Simulation summary

- half-Heusler hafnium nickel tin (space group F-43m): vdW-DF-cx formation energy per atom -0.63 eV/atom